Calculated properties

CdZnSeTe (P3m1) was studied in Stillinger-Weber (force field), where its volume of the unit cell equals 222.9 Å³ and its number of atoms in the cell equals 8.

Ba$_2$CoTaSe$_6$ (Pnnm) was studied in r2SCAN+rVV10, where its volume of the unit cell (20 atoms) equals 498.2 Å³.